r²SCAN+U+rVV10 predicts that NiCsI3 (P63/mmc) has a mean on-site interatomic force constant (IFC) for Cs of 17 N/m, a mean on-site interatomic force constant (IFC) for Ni of 65 N/m and a mean on-site interatomic force constant (IFC) for I of 49 N/m.

r²SCAN+rVV10 predicts that ordered Mg0.5Zn0.5Se (R3m) has a mean on-site interatomic force constant (IFC) for Mg of 111 N/m, a mean on-site interatomic force constant (IFC) for Zn of 90 N/m and a mean on-site interatomic force constant (IFC) for Se of 127 N/m.

r²SCAN+U predicts that AgFeF5 (C2/c) has a mean on-site interatomic force constant (IFC) for Ag of 212 N/m, a mean on-site interatomic force constant (IFC) for Fe of 329 N/m and a mean on-site interatomic force constant (IFC) for F of 114 N/m.

r2SCAN predicts that Zr2Pt2AlBi (I-42d) has a mean on-site interatomic force constant (IFC) for Zr of 189 N/m, a mean on-site interatomic force constant (IFC) for Pt of 175 N/m, a mean on-site interatomic force constant (IFC) for Al of 115 N/m and a mean on-site interatomic force constant (IFC) for Bi of 163 N/m.

r2SCAN gives MgSeO3·2H2O (P21/c) a mean on-site interatomic force constant (IFC) for Mg of 168 N/m, a mean on-site interatomic force constant (IFC) for H of 258 N/m, a mean on-site interatomic force constant (IFC) for Se of 583 N/m and a mean on-site interatomic force constant (IFC) for O of 368 N/m.

r²SCAN+rVV10 predicts that arsenic dioxide (Pnma) has a mean on-site interatomic force constant (IFC) for As of 552 N/m and a mean on-site interatomic force constant (IFC) for O of 280 N/m.

r²SCAN+U gives Na4Mn2O5 (Fddd) a mean on-site interatomic force constant (IFC) for Na of 77 N/m, a mean on-site interatomic force constant (IFC) for Mn of 325 N/m and a mean on-site interatomic force constant (IFC) for O of 173 N/m.

r2SCAN gives Al2AuAgO4 (P-6m2) a mean on-site interatomic force constant (IFC) for Ag of 158 N/m, a mean on-site interatomic force constant (IFC) for Au of 197 N/m, a mean on-site interatomic force constant (IFC) for Al of 301 N/m and a mean on-site interatomic force constant (IFC) for O of 256 N/m.